DFT results

When Mg(BF4)2 (space group P21) is calculated with r2SCAN, the unit-cell volume (Z = 2) is 283.1 Å³.
We ran r2SCAN on Al12 Ba6 O25 (space group C2, No. 5) and found that its unit-cell volume is 1272 Å³ and its number of atoms in the cell is 86.
When GaAlP2 (space group R3m) is calculated with GFN1-xTB (tight binding), the unit-cell volume (hexagonal axes, 12 atoms) is 262.9 Å³ and the volume per atom is 21.91 Å³.
We ran r2SCAN on titanium disilicide (space group P6$_{4}$22, No. 181) and found that its unit-cell volume (9 atoms) is 125.8 Å³.